{"compound": "Ag3 Na1 Ni1 O6 Pd1", "space_group": "R3c", "method": "DFT (r2SCAN)", "unit cell volume (hexagonal axes) [Å³]": 877.7, "number of atoms in the cell": 72, "volume per atom [Å³]": 12.19}
{"compound": "Co2 Sc1", "space_group": "P63/mmc", "method": "DFT (r2SCAN)", "unit cell volume [Å³]": 165.0, "number of atoms in the cell": 12}
{"compound": "O9 Sr3 Ti2 Zr1", "space_group": "P4/mmm", "method": "DFT-PBE", "unit cell volume (Z = 1) [Å³]": 196.5}
{"compound": "TaRh2", "space_group": "Cmcm", "method": "DFT (LDA)", "unit cell volume (12 atoms) [Å³]": 173.8}
{"compound": "YNbO4", "space_group": "P2/c", "method": "DFT (r2SCAN)", "unit cell volume (Z = 2) [Å³]": 146.6}
{"compound": "Mg1 O6 Te1 Ti1", "space_group": "P312", "method": "SevenNet-l3i5 (machine-learned potential)", "unit cell volume [Å³]": 104.4, "number of formula units Z": 1, "volume per atom [Å³]": 11.60}
{"compound": "Ba2CaNbO6", "space_group": "C2/m", "method": "DFT (r2SCAN)", "unit cell volume [Å³]": 307.3, "number of formula units Z": 2}
{"compound": "Mg3 Pb2 S6 Sn1", "space_group": "P3m1", "method": "TM", "unit cell volume (12 atoms) [Å³]": 255.2}
{"compound": "Fe1 Mn1 O2", "space_group": "C2/m", "method": "r²SCAN+U", "unit cell volume [Å³]": 84.56, "number of formula units Z": 2}
{"compound": "Ga2 Se1 Te1", "space_group": "P4/mmm", "method": "DFT (r2SCAN)", "unit cell volume [Å³]": 92.06, "number of formula units Z": 1}
{"compound": "Mn1 O5 Se1", "space_group": "C2/c", "method": "r²SCAN+U", "unit cell volume (Z = 4) [Å³]": 336.0}
{"compound": "N2 O4 Sc1 Si2 Y1", "space_group": "P-1", "method": "DFT (r2SCAN)", "unit cell volume (30 atoms) [Å³]": 372.9}
{"compound": "Au8 Sn1 Zn2", "space_group": "C2/m", "method": "DFT (r2SCAN)", "unit cell volume (Z = 2) [Å³]": 387.3}
{"compound": "Sr2AgAuAsPO8", "space_group": "Amm2", "method": "DFT (r2SCAN)", "unit cell volume [Å³]": 410.6, "number of formula units Z": 2, "volume per atom [Å³]": 14.66}
{"compound": "Cd2 Mg1 S2 Se1", "space_group": "Imm2", "method": "PET-MAD-S 1.6 (machine-learned potential)", "unit cell volume [Å³]": 306.6, "number of atoms in the cell": 12}
{"compound": "NaMoO3", "space_group": "Pm-3m", "method": "PET-MAD-S 1.6 (machine-learned potential)", "unit cell volume [Å³]": 57.71, "number of atoms in the cell": 5, "volume per atom [Å³]": 11.54}
{"compound": "antiperovskite La3InC", "method": "r²SCAN+rVV10", "unit cell volume (Z = 1) [Å³]": 142.9, "volume per atom [Å³]": 28.58}
{"compound": "Ag3 Nb2 Pt1", "space_group": "Pmm2", "method": "DFT-PBEsol", "unit cell volume (6 atoms) [Å³]": 98.01}
{"compound": "B2 PdLi", "method": "AM05", "unit cell volume (2 atoms) [Å³]": 25.49}
{"compound": "Al2Ga2GeSb2Te", "space_group": "C2", "method": "HISS+SOC", "unit cell volume (16 atoms) [Å³]": 441.1}
{"compound": "Cl5 O4 Re2", "space_group": "P1", "method": "r²SCAN+rVV10", "unit cell volume (11 atoms) [Å³]": 234.3}
{"compound": "Hf2 Se6 Sn1", "space_group": "P-31m", "method": "PET-OMat-S+D3(BJ) (machine-learned potential)", "unit cell volume [Å³]": 224.3, "number of atoms in the cell": 9}
{"compound": "Cu1 S2 Ti1", "space_group": "C2/m", "method": "r²SCAN+rVV10", "unit cell volume [Å³]": 259.0, "number of atoms in the cell": 16, "volume per atom [Å³]": 16.19}
{"compound": "O9 Pb1 Sr3 Zr2", "space_group": "P4/mmm", "method": "DFT-PBE", "unit cell volume [Å³]": 223.5, "number of atoms in the cell": 15, "volume per atom [Å³]": 14.90}